SCAN+rVV10 gives monoclinic HgMgS2 (space group C2/c) a unit-cell volume of 349.2 Å³, a number of formula units Z of 4 and a volume per atom of 21.83 Å³. DFT (r2SCAN) predicts that hexagonal Nb3S6Sr (space group P63/mcm) has a cell volume V (20 atoms) of 445.8 Å³ and a volume per atom of 22.29 Å³.